Calculated properties

With revTPSS, we obtain for ordered Ba0.5Sr0.5PdP (P-3m1, #164) a unit-cell volume of 137.2 Å³ and a number of atoms in the cell of 6.
Calculations on H5AsCl2 (Imm2) with vdW-DF2 yield a unit-cell volume of 323.4 Å³ and a number of atoms in the cell of 16.
With DFT-PBEsol, we obtain for ZrTiSi4 (C2/m, #12) a unit-cell volume of 363.4 Å³, a number of formula units Z of 4 and a volume per atom of 15.14 Å³.
Calculations on CaAu (Pm-3m) with DFT-r2SCAN yield a unit-cell volume (2 atoms) of 46.74 Å³.
With DFT-r2SCAN, we obtain for NaC (Immm, #71) a unit-cell volume (Z = 4) of 140.3 Å³.
With DFT (LDA), we obtain for ordered Ca0.5Ba0.5ZrO3 (Amm2, #38) a unit-cell volume of 275.3 Å³ and a number of atoms in the cell of 20.
With DFT-r2SCAN, we obtain for VNi14Si (P4/mmm, #123) a unit-cell volume (16 atoms) of 169.4 Å³.
Calculations on Mg4Pt2In5 (P2/m, #10) with DFT-r2SCAN yield a unit-cell volume of 231.0 Å³ and a number of atoms in the cell of 11.
With vdW-DF-cx, we obtain for TaSbS5 (Amm2, #38) a unit-cell volume of 378.5 Å³ and a number of formula units Z of 2.
Calculations on SrCaSbI (R3m, #160) with PET-OMAD-S (machine-learned potential) yield a unit-cell volume (hexagonal axes, Z = 3) of 428.6 Å³ and a volume per atom of 35.72 Å³.
Calculations on Cd3S2Se (P31m, #157) with PET-OMat-S (machine-learned potential) yield a unit-cell volume of 328.5 Å³, a number of atoms in the cell of 12 and a volume per atom of 27.37 Å³.
With rVV10, we obtain for Pb4F4I3Br (I4mm, #107) a unit-cell volume (Z = 2) of 628.9 Å³.
With PET-OMat-S (machine-learned potential), we obtain for Cd4Co (Ibam, #72) a unit-cell volume (20 atoms) of 417.4 Å³.
With DFT-HSE06, we obtain for Co2Mo2Si3Ge (P4mm, #99) a unit-cell volume of 98.73 Å³, a number of formula units Z of 1 and a volume per atom of 12.34 Å³.
Calculations on PbP (C2/m) with r2SCAN+rVV10 yield a unit-cell volume of 618.0 Å³ and a number of atoms in the cell of 24.
Calculations on YPt3As (I4mm, #107) with DFT-r2SCAN yield a unit-cell volume (10 atoms) of 182.7 Å³ and a volume per atom of 18.27 Å³.